Calculated properties

1. rubidium lithium vanadium sulfide RbLi2VS4 (Ama2): r²SCAN+rVV10 shifted to the HSE06 gap computed optical absorption onset relative to Eg 0.20 eV, direct absorption onset at α = 10 μm⁻¹ 3.03 eV, linear absorption coefficient (direct transitions, 589 nm) 0.00 per μm, ideal solar cell efficiency η (thickness L = 0.5 μm, direct absorption) 8.2 %
2. strontium gold fluoride SrAuF6 (P-1): r²SCAN shifted to the HSE06 gap computed optical absorption onset relative to Eg 0.03 eV, direct absorption onset at α = 10 μm⁻¹ 2.61 eV, linear absorption coefficient (direct transitions, 589 nm) 0.00 per μm, ideal solar cell efficiency η (thickness L = 0.5 μm, direct absorption) 6.8 %
3. BaLaAsO (Pmc21): r²SCAN+rVV10 shifted to the HSE06 gap computed optical absorption onset relative to Eg 0.09 eV, direct absorption onset at α = 10 μm⁻¹ 2.20 eV, linear absorption coefficient (direct transitions, 589 nm) 6.0 per μm, ideal solar cell efficiency η (thickness L = 0.5 μm, direct absorption) 28.9 %
4. lead gadolinium copper selenide PbGdCuSe3 (Cmcm): r²SCAN+rVV10 shifted to the HSE06 gap computed optical absorption onset relative to Eg 0.15 eV, direct absorption onset at α = 10 μm⁻¹ 2.77 eV, linear absorption coefficient (direct transitions, 589 nm) 0.00 per μm, ideal solar cell efficiency η (thickness L = 0.5 μm, direct absorption) 17.2 %
5. thallium gallium iodide TlGa2I3 (I4/mmm): r²SCAN+rVV10 shifted to the HSE06 gap computed optical absorption onset relative to Eg 0.09 eV, direct absorption onset at α = 10 μm⁻¹ 3.01 eV, linear absorption coefficient (direct transitions, 589 nm) 0.00 per μm, ideal solar cell efficiency η (thickness L = 0.5 μm, direct absorption) 17.1 %
6. Cu2CdSnSeS3 (Cm): r²SCAN shifted to the HSE06 gap computed optical absorption onset relative to Eg 0.01 eV, direct absorption onset at α = 10 μm⁻¹ 1.98 eV, linear absorption coefficient (direct transitions, 589 nm) 12 per μm, ideal solar cell efficiency η (thickness L = 0.5 μm, direct absorption) 30.7 %
7. CdC10N2H8I2 (Cmmm): r²SCAN+rVV10 shifted to the HSE06 gap computed optical absorption onset relative to Eg 0.53 eV, direct absorption onset at α = 10 μm⁻¹ 4.31 eV, linear absorption coefficient (direct transitions, 589 nm) 0.00 per μm, ideal solar cell efficiency η (thickness L = 0.5 μm, direct absorption) 2.8 %
8. barium cerium gold selenide BaCeAuSe3 (Cmcm): r²SCAN+rVV10 shifted to the HSE06 gap computed optical absorption onset relative to Eg 0.36 eV, direct absorption onset at α = 10 μm⁻¹ 3.75 eV, linear absorption coefficient (direct transitions, 589 nm) 0.00 per μm, ideal solar cell efficiency η (thickness L = 0.5 μm, direct absorption) 6.3 %